Simulation summary

- SrIrAs in P4/nmm: r²SCAN+rVV10 D$_{calc}$ 8.12 g/cm3, decomposition energy (negative if stable) 181 meV/atom, atomisation energy per atom 4.90 eV atom⁻¹, total DOS at the Fermi energy 0.36 per eV per atom